Simulation summary

Task: estimate the G0W0@r2SCAN result for Li3IrH6 (space group P-31m) (start: r²SCAN).
Answer: lowest direct QP gap from one-shot GW starting from r2SCAN 6.10 eV and energy difference between the lowest direct and fundamental quasiparticle gaps (G₀W₀, r²SCAN starting point) 0.16 eV